r²SCAN+rVV10 gives triclinic K3CrS2F4 (P-1, triclinic) a cell volume (10 atoms) of 192.7 Å³ and a volume per atom of 19.27 Å³.

DFT-r2SCAN gives tetragonal Fe4Ni5Zn (P4/m, tetragonal) a unit cell volume of 112.7 Å³, a number of formula units Z of 1 and a volume per atom of 11.27 Å³.

DFT-PBEsol predicts that monoclinic ordered In0.5GaAl0.5NAs (Pm, monoclinic) has a cell volume V (8 atoms) of 137.8 Å³ and a volume per atom of 17.22 Å³.

PET-OMat-S (machine-learned potential) gives NbW2Si6 (I4/mmm) a cell volume V (Z = 2) of 252.7 Å³.

DFT-r2SCAN gives FeCo2Ga (P4/mmm) a unit cell volume of 45.83 Å³ and a number of atoms in the cell of 4.

DFT-r2SCAN predicts that Cs2ZrTi3O9 (P63/m) has a unit cell volume of 534.9 Å³, a number of atoms in the cell of 30 and a volume per atom of 17.83 Å³.

PET-OMat-S (machine-learned potential) gives trigonal EuCd2As2 (P-3m1, trigonal) a unit cell volume of 128.1 Å³, a number of atoms in the cell of 5 and a volume per atom of 25.62 Å³.

DFT-HSE06 gives tetragonal FeF2 (iron difluoride) (I4/mmm, tetragonal) a cell volume (Z = 2) of 65.54 Å³.

DFT-PBEsol predicts that Ti2NbVO8 (Cm) has a conventional cell volume (Z = 2) of 292.4 Å³.

DFT-r2SCAN gives Si3Ge3N8 (C2) a unit cell volume of 290.6 Å³ and a number of atoms in the cell of 28.

DFT-PBEsol gives rhombohedral GaIn4As3Bi2 (R3m, rhombohedral) a unit cell volume (hexagonal axes, Z = 3) of 920.5 Å³.

PET-MAD-S 1.6 (machine-learned potential) predicts that Y2Au2Al (Cmmm) has a unit cell volume (10 atoms) of 225.0 Å³.

EAM (force field) predicts that Ag (metallic silver) has a volume of the conventional unit cell of 68.40 Å³ and a number of atoms in the cell of 4.

DFT-r2SCAN predicts that hexagonal Hf6WSb2 (P-62m, hexagonal) has a volume of the unit cell (Z = 1) of 193.0 Å³.

DFT-r2SCAN predicts that Zr2MoGe2 (P4/mbm) has a unit cell volume of 178.6 Å³ and a number of atoms in the cell of 10.

PET-MAD-S 1.6 (machine-learned potential) predicts that vacancy-ordered double perovskite dipotassium hexabromoplatinate has a cell volume (Z = 4) of 1118 Å³ and a volume per atom of 31.07 Å³.

MS0 predicts that ScMo2Al4 (I4/mmm) has a conventional cell volume (Z = 2) of 231.7 Å³ and a volume per atom of 16.55 Å³.

DFT-r2SCAN gives monoclinic CoSi31B16P16 (C2, monoclinic) a unit cell volume of 1939 Å³ and a number of atoms in the cell of 128.

DFT-HSE06 gives tetragonal SrZn4Sb4 (I4/m, tetragonal) a volume of the conventional unit cell of 430.5 Å³ and a number of formula units Z of 2.

vdW-DF3-opt1 gives HfSnTe4 (P3m1) a unit cell volume of 186.9 Å³, a number of formula units Z of 1 and a volume per atom of 31.14 Å³.

DFT-PBE gives hexagonal GaP (gallium monophosphide) (P-6m2, hexagonal) a unit cell volume (2 atoms) of 35.60 Å³ and a volume per atom of 17.80 Å³.

DFT-r2SCAN predicts that orthorhombic CsCu2Se3 (Cmcm, orthorhombic) has a unit-cell volume of 644.6 Å³ and a number of formula units Z of 4.

DFT-r2SCAN gives monoclinic RuSi4P4 (Cc, monoclinic) a volume of the conventional unit cell of 607.3 Å³ and a number of formula units Z of 4.

r²SCANh gives monoclinic Ga24ZrGe5O48 (P2/m, monoclinic) a cell volume V (78 atoms) of 850.2 Å³ and a volume per atom of 10.90 Å³.

MACE-MPA-0 (machine-learned potential) gives multilayer Ti3C2 MXene a volume of the conventional unit cell (10 atoms) of 126.0 Å³.

DFT-PBEsol predicts that monoclinic Al4PAs2Sb (Pm, monoclinic) has a cell volume of 189.7 Å³, a number of formula units Z of 1 and a volume per atom of 23.71 Å³.

PBE+D3 predicts that orthorhombic Cd2SnO4 (dicadmium stannate) (Pbam, orthorhombic) has a volume of the conventional unit cell of 180.7 Å³, a number of formula units Z of 2 and a volume per atom of 12.91 Å³.

DFT-r2SCAN gives hexagonal Nb5Si3B (P63/mcm, hexagonal) a unit cell volume of 265.9 Å³, a number of formula units Z of 2 and a volume per atom of 14.77 Å³.

r²SCAN+rVV10 predicts that TlIn3P4 (P-43m) has a cell volume V of 207.1 Å³ and a number of atoms in the cell of 8.

vdW-DF-cx gives monoclinic KSb (P21/c, monoclinic) a unit cell volume (Z = 8) of 602.1 Å³ and a volume per atom of 37.63 Å³.

DFT (LDA) predicts that half-Heusler MgPdSb has a unit cell volume (Z = 4) of 239.2 Å³.

DFT-r2SCAN gives monoclinic ScSiB3O8 (P21/c, monoclinic) a unit cell volume of 465.4 Å³, a number of formula units Z of 4 and a volume per atom of 8.950 Å³.